r2SCAN+rVV10 with HSE06 band edges predicts that N vacancy in C8H14ClGaN6S2 in P-1 (site 2i at 0.2 0.93 0.91, in equilibrium with the phases into which the crystal would decompose) has a formation energy with Fermi level in mid gap of 0.46 eV. r2SCAN with HSE06 band edges predicts that interstitial H in trigonal SrMgZnF₆ in P3̄1c (under the most favorable growth conditions for the defect) has a formation energy with Fermi level in mid gap of 0.98 eV. r2SCAN with HSE06 band edges gives the Si vacancy in triclinic BaY₂Si₂O₇F₂ in P1̄ (2i site at (0.27, 0.93, 0.22), under the growth conditions most favorable for the defect) (remark: further charges may be stable) a formation energy with Fermi level in mid gap of 3.52 eV. r2SCAN with HSE06 band edges gives Ge on the Te site in monoclinic Ge(TeO₃)₂ in P2₁/c (under the most favorable growth conditions for the defect) (remark: further charges may be stable) a formation energy with Fermi level in mid gap of 2.51 eV. r2SCAN with HSE06 band edges gives F on O's site in LiGaSi2O6 in C2/c (site 8f at 0.13 0.26 0.67, in the growth that favours it most) (remark: The perfect crystal gains by a distortion that a defect or a carrier set off in another calculation, so it is probably unstable at 0 K, and these numbers are for the undistorted form) a formation energy with Fermi level in mid gap of 0.32 eV. r2SCAN with HSE06 band edges predicts that interstitial O in yavapaiite-type BaGe(PO₄)₂ (under the most favorable growth conditions for the defect) (remark: further charges may be stable) has a formation energy with Fermi level in mid gap of 3.19 eV. r2SCAN+rVV10 with HSE06 band edges predicts that a substitutional N impurity at the Se site in rhombohedral Cd₄TeSe₃ in R3m (3a (0, 0, 0.06), allowed μi giving the lowest defect ΔHf) has a formation energy with Fermi level in mid gap of 2.76 eV. r2SCAN with HSE06 band edges gives the S vacancy in tetragonal Cd₄BeS₅ in I4̄ (2c site (0, 0.5, 0.25), most favorable growth conditions for this defect) a formation energy with Fermi level in mid gap of 1.20 eV. r2SCAN with HSE06 band edges gives N on O's site in DyOF in R-3m (in the growth that favours it most) (remark: further charges may be stable) a formation energy with Fermi level in mid gap of 1.38 eV. r2SCAN with HSE06 band edges predicts that Zn vacancy in Zn2SnO4 in P4122 (site 4a at 0 0.22 0, in the growth that favours it most) has a formation energy with Fermi level in mid gap of 3.37 eV. r2SCAN+rVV10 with HSE06 band edges predicts that the Mg vacancy in monoclinic MgCdTe₂ in Cm (2a (0.25, 0, 0.75), allowed μi giving the lowest defect ΔHf) (remark: further charges may be stable) has a formation energy with Fermi level in mid gap of 1.33 eV. r2SCAN with HSE06 band edges predicts that interstitial H in trigonal BaGeTeO₆ in P312 (under the most favorable growth conditions for the defect) has a formation energy with Fermi level in mid gap of 0.44 eV. r2SCAN with HSE06 band edges gives a substitutional Cr impurity at the Zn site in orthorhombic Cu₂ZnGeSe₂S₂ in Pmn2₁ (under the most favorable growth conditions for the defect) (remark: further charges may be stable) a formation energy with Fermi level in mid gap of 1.17 eV. r2SCAN with HSE06 band edges predicts that the O vacancy in monoclinic Ca₂(C₂O₄)Cl₂·2H₂O in C2/m (Wyck. 4h, x/a = 0, y/b = 0.19, z/c = 0.5, μi fixed by equilibrium with the decomposition phases) has a formation energy with Fermi level in mid gap of 1.65 eV. r2SCAN+rVV10 with HSE06 band edges predicts that a substitutional O impurity at the As site in monoclinic Sr₃Si₂As₄ in C2/c (Wyckoff site 8f, x = 0.24, y = 0.43, z = 0.25, optimal growth conditions for forming this defect) has a formation energy with Fermi level in mid gap of 1.46 eV. r2SCAN with HSE06 band edges predicts that interstitial O in Sn(SeO3)2 in P21/c (in the growth that favours it most) has a formation energy with Fermi level in mid gap of 1.76 eV.